According to HSE06, cubic NbMo₃ [Fm3̄m, no. 225] has a cell volume (16 atoms) of 253.8 Å³.
According to r2SCAN+rVV10, TbTe [Fm-3m] has a cell volume (Z = 4) of 232.2 Å³.
According to HSE06, trigonal Sn₅C [P3m1, no. 156] has a cell volume (6 atoms) of 170.8 Å³ and a volume per atom of 28.47 Å³.
According to PET-MAD-S 1.6 (machine-learned potential), monoclinic Li₅NaCl₆ [C2/m, no. 12] has a cell volume (24 atoms) of 423.9 Å³ and a volume per atom of 17.66 Å³.
At the PET-OMat-S (machine-learned potential) level, monoclinic Ca₂Hg₃Cu₂ [C2/m, no. 12] shows a cell volume of 309.5 Å³, a number of formula units Z of 2 and a volume per atom of 22.11 Å³.
According to PBEsol, tetragonal KCaAs [P4/nmm, no. 129] has a cell volume (Z = 2) of 195.6 Å³.
According to r2SCAN, cubic RbMoO₃ [Pm3̄m, no. 221] has a cell volume of 62.35 Å³ and a number of formula units Z of 1.
According to rev-vdW-DF2, monoclinic SnICl [P2₁/c, no. 14] has a cell volume (12 atoms) of 381.2 Å³.
According to r2SCAN, rhombohedral Co₄GaGe₃ [R3, no. 146] has a cell volume (hexagonal axes) of 294.0 Å³ and a number of formula units Z of 3.
According to r2SCAN+rVV10, C7H7BN2O [P21/c] has a cell volume of 646.6 Å³, a number of formula units Z of 4 and a volume per atom of 8.980 Å³.
At the r2SCAN level, Mn3FeCo4 [P4/mmm] shows a cell volume (8 atoms) of 91.84 Å³.
At the PBEsol level, NiAs-type PtBi [P63/mmc] shows a cell volume of 93.49 Å³ and a number of formula units Z of 2.
According to GFN1-xTB (tight binding), cubic In₃BP₄ [P4̄3m, no. 215] has a cell volume of 179.0 Å³ and a number of formula units Z of 1.
According to r2SCAN+rVV10, CsCdAlTe3 [C2221] has a cell volume of 906.2 Å³, a number of formula units Z of 4 and a volume per atom of 37.76 Å³.
According to r2SCAN+U, PbFePuO5 [C2/c] has a cell volume (Z = 4) of 496.6 Å³.
At the PBEsol level, tetragonal Al₃P₂As [I4̄m2, no. 119] shows a cell volume of 255.0 Å³ and a number of atoms in the cell of 12.
According to PBEsol, half-Heusler ScNiSb has a cell volume (12 atoms) of 219.4 Å³ and a volume per atom of 18.28 Å³.
At the r2SCAN+D4 level, CuAuBr4 [P31m] shows a cell volume (18 atoms) of 564.7 Å³.
According to PET-MAD-S 1.6+D3(BJ) (machine-learned potential), triclinic ZnAs₂F₁₂ [P1̄, no. 2] has a cell volume (Z = 1) of 179.3 Å³.
According to SCAN, C15 ZrCr₂ has a cell volume (Z = 8) of 393.8 Å³.
According to r2SCAN, hexagonal tin(IV) oxide [P6₃/mmc, no. 194] has a cell volume of 345.5 Å³ and a number of formula units Z of 4.
According to r2SCAN, orthorhombic Fe₂Zn [Fmmm, no. 69] has a cell volume (Z = 4) of 148.6 Å³.
At the PBEsol level, LiOsSi2O6 [Fm-3m] shows a cell volume (Z = 4) of 427.6 Å³.
At the r2SCAN level, triclinic Ba₂V₂Se₅ [P1̄, no. 2] shows a cell volume (Z = 8) of 2012 Å³.